Simulation summary

According to BLYP, zincblende BP (space group F4̄3m) (under biaxial strain of -3% in the (110) plane, other dimensions fixed) has an energy relative to the unstrained cell of 29.82 meV/atom and a mean in-plane stress, positive in tension of -13.83 GPa.
According to PBEsol, BaAg₂SiSe₄ (space group I4̄2m) (biaxially strained by +1.5% in the (001) plane) has an energy relative to the unstrained cell of 3.048 meV/atom and a mean in-plane stress, positive in tension of 1.297 GPa.